First-principles data

Task: estimate the r2SCAN meta-GGA result for Li₂TiGe₂B₂O₁₀ (C2).
Answer: E_form -2.38 eV per atom

Q: What does r2SCAN meta-GGA give for KTa3O5F6 (P-62m)?
A: The E_form is -3.29 eV per atom.

Q: What does DFT (PBE) give for PuPdB₂ (Pnma)?
A: The E_form is -0.32 eV per atom.

Q: What does r2SCAN meta-GGA give for DyAgGe (P6̄2m)?
A: The E_form is -0.73 eV per atom.

Task: estimate the r2SCAN meta-GGA result for NbPtBe (P6̄2m).
Answer: E_form -0.61 eV per atom

Task: estimate the DFT (PBEsol) result for Li3CaHg2 (P6/mmm).
Answer: E_form -0.38 eV per atom

Task: estimate the MACE-MPA-0 (machine-learned potential) result for CoNiGeSi (Pmn21).
Answer: E_form -0.40 eV per atom

Q: What does r2SCAN meta-GGA give for Re₁₀Ga₁₁Si₉ (P2)?
A: The E_form is -0.27 eV per atom.

Task: estimate the r2SCAN+rVV10 result for Li₂Th₃P₄ (R3̄m).
Answer: E_form -1.44 eV per atom

Task: estimate the HSE06 hybrid DFT result for CaCO₃ (R32).
Answer: E_form -2.33 eV per atom
In the lab, CaCO3 (R-3c) shows a formation enthalpy of -1207.6 kJ/mol (298 K).

Task: estimate the r2SCAN+rVV10 result for PdP₈ (C2/m).
Answer: E_form -0.09 eV per atom

Q: What does r2SCAN+rVV10 give for Ba₂PdO₂Cl₂ (I4/mmm)?
A: The E_form is -2.35 eV per atom.

Task: estimate the r2SCAN meta-GGA result for ThOs₄P₁₂ (Im3̄).
Answer: E_form -0.73 eV per atom

Task: estimate the r2SCAN meta-GGA result for E-type Tb₂Si₂O₇ (Pnma).
Answer: E_form -3.51 eV per atom

Q: What does DFT-LDA give for Al2PN (R3m)?
A: The E_form is -0.82 eV per atom.

Task: estimate the r2SCAN meta-GGA result for Nb(BF₄)F₄ (Fmm2).
Answer: E_form -3.17 eV per atom

Task: estimate the r2SCAN meta-GGA result for Rh₅Pd₃P₄ (P4̄3m).
Answer: E_form -0.70 eV per atom

Task: estimate the r2SCAN meta-GGA result for Pb₅Sn(CO₃)₆ (Cm).
Answer: E_form -1.45 eV per atom

Q: What does r2SCAN meta-GGA give for Li4ScRhSn2 (R3m)?
A: The E_form is -0.56 eV per atom.

Task: estimate the r2SCAN meta-GGA result for 3C-SiC (F-43m).
Answer: E_form -0.36 eV per atom
Experiment gives SiC (F-43m) a formation enthalpy of -65.3 kJ/mol (β, cubic, 298 K).

Task: estimate the r2SCAN meta-GGA result for Ni₃Ga₃Si₄ (Im3̄m).
Answer: E_form -0.26 eV per atom

Q: What does r2SCAN+rVV10 give for Na₂PtTe (Cmcm)?
A: The E_form is -0.67 eV per atom.

Q: What does DFT (PBE) give for CsGdZnSe₃ (Cmcm)?
A: The E_form is -1.44 eV per atom.

Q: What does r2SCAN meta-GGA give for CsPtP (P-6m2)?
A: The E_form is -0.57 eV per atom.

Q: What does r2SCAN meta-GGA give for Th₂IrSi₃ (Imm2)?
A: The E_form is -0.98 eV per atom.

Task: estimate the r2SCAN+D4 result for RhO(OH) (Pmn21).
Answer: E_form -1.05 eV per atom

Task: estimate the r2SCAN+U result for LiTl2CrCl6 (P-3m1).
Answer: E_form -1.49 eV per atom

Task: estimate the DFT (PBEsol) result for BaAlGeH (P3m1).
Answer: E_form -0.57 eV per atom

Task: estimate the MACE-MPA-0+D3(BJ) (machine-learned potential) result for In₂Ga₂AsSb₃ (Pmm2).
Answer: E_form -0.10 eV per atom

Q: What does r2SCAN+rVV10 give for ScTeBr (Pmmn)?
A: The E_form is -1.65 eV per atom.

Q: What does DFT (PBE) give for BAl2As3 (P3m1)?
A: The E_form is -0.13 eV per atom.

Task: estimate the DFT (PBE) result for perovskite KMgH₃.
Answer: E_form -0.26 eV per atom